Simulation summary

Q: What does r2SCAN+rVV10 give for InHg [R-3m, rhombohedral]?
A: The plasma frequency along a is 9.13 eV, the plasma frequency along b is 9.13 eV, the plasma frequency along c is 9.55 eV and the highest plasma frequency of any direction is 9.55 eV.

Task: estimate the r2SCAN+rVV10 result for In4CdAg3 [Amm2, orthorhombic].
Answer: plasma frequency along a 7.33 eV, plasma frequency along b 7.50 eV, plasma frequency along c 5.79 eV and highest plasma frequency of any direction 7.50 eV

Task: estimate the r2SCAN+rVV10 result for AlB2-type MgB2 [P6/mmm].
Answer: plasma frequency along a 7.32 eV, plasma frequency along b 7.32 eV, plasma frequency along c 6.79 eV and highest plasma frequency of any direction 7.32 eV

Q: What does r2SCAN+rVV10 give for Nb3C2 [P-3m1, trigonal]?
A: The plasma frequency along a is 4.72 eV, the plasma frequency along b is 4.72 eV, the plasma frequency along c is 3.20 eV and the highest plasma frequency of any direction is 4.72 eV.